Calculated properties

Q: What does DFT (r2SCAN) give for rhombohedral SnLa2N [R-3m] (remark: doubtful)?
A: The c-axis Drude plasma frequency is 1.796 eV and the ρ_0λ along c is 74.26 10⁻¹⁶ Ω m².